[DFT (LDA)] face-centered cubic thallium: conventional cell volume (4 atoms) = 110.4 Å³
[r²SCAN+rVV10] cubic neodymium hexaboride (#221): conventional cell volume = 70.07 Å³, number of formula units Z = 1
[PET-OMAD-S (machine-learned potential)] monoclinic In₃GaP₂As₂ (#6): conventional cell volume = 202.7 Å³, number of formula units Z = 1
[DFT (PBEsol)] monoclinic LuScSi₂O₇ (#5): conventional cell volume = 262.0 Å³, number of formula units Z = 2
[PET-MAD-S 1.6+D3(BJ) (machine-learned potential)] Ga2AlN3 (P3m1): conventional cell volume = 131.5 Å³, number of atoms in the cell = 12
[DFT (r2SCAN)] tetragonal manganese iron zinc nitride Mn₆FeZnN₂ (#123): conventional cell volume = 122.0 Å³, number of formula units Z = 1
[DFT (r2SCAN)] tetragonal MnFe₂Ni intermetallic (#139): conventional cell volume = 93.92 Å³, number of formula units Z = 2
[DFT (r2SCAN)] tetragonal CrAg₃ intermetallic (#139): conventional cell volume (16 atoms) = 274.4 Å³
[DFT (PBEsol)] tetragonal ordered Mg₀.₅Cd₀.₂₅Zn₀.₂₅O (#111): conventional cell volume = 102.9 Å³, number of atoms in the cell = 8
[rVV10] triclinic C₁₀H₄Cl₂N₂S (#2): conventional cell volume (Z = 2) = 471.9 Å³
[r²SCAN+rVV10] RaRuCl6 (R-3m): conventional cell volume (hexagonal axes, 24 atoms) = 618.0 Å³
[DFT (r2SCAN)] TiW (Pm-3m): conventional cell volume = 31.82 Å³, number of formula units Z = 1